DFT results

Formula; Case; Method; Energy relative to the unstrained cell [meV/atom]; Mean in-plane stress, positive in tension [GPa]
lonsdaleite elemental silicon; +3% (0001) biaxial strain; SCAN; 26.53; 6.815